Simulation summary

formula, space group, system, theory, remark, result, experiment
CdTe (cadmium telluride), "I4/m, No. 87", -, r²SCAN+rVV10, -, m_e* in the ab plane 0.16 mₑ; electron effective mass along [001] 0.17 mₑ, "CdTe (zincblende, F-43m): electron mass 0.11 m_e (300 K)"
D024 ZrPt3, P63/mmc, holes, r²SCAN + spin-orbit coupling, "The undoped crystal's own electrons and holes change the coefficient by 10 μV/K or more up to 10²⁰ per cm³ at 300 K, up to 10²¹ at 600 K and up to 10²¹ at 900 K, and the second set's often at heavier doping and lower temperature too. Those values, of which some even have their sign reversed, hang on the overlap, and on giving electrons and holes the same relaxation time. HSE06 gives these bands no gap", Seebeck coefficient S at T = 900 K and doping concentration 1e+18 cm⁻³ 1 μV K⁻¹; Seebeck coefficient S at T = 900 K and doping concentration 1e+19 cm⁻³ 1 μV K⁻¹; Seebeck coefficient S at T = 900 K and doping concentration 1e+20 cm⁻³ 3 μV K⁻¹; Seebeck coefficient S at T = 900 K and doping concentration 1e+21 cm⁻³ 25 μV K⁻¹, -
non-crystalline Ge39Te33Se28, -, -, DFT-r2SCAN, a learned potential made the glass, static k value 19.979, -
CsNa2SbBr6, "R3, No. 146", Mössbauer signal from 121Sb nuclei, r²SCAN+rVV10, -, Sb isomer shift relative to InSb -9.49 mm/s; Sb Mössbauer quadrupole coupling constant e²qQ 1.19 mm/s; EFG tensor eigenvalue V_zz for Sb -2.71 ×10²¹ V/m²; EFG asymmetry parameter η at the Sb site 0.00, -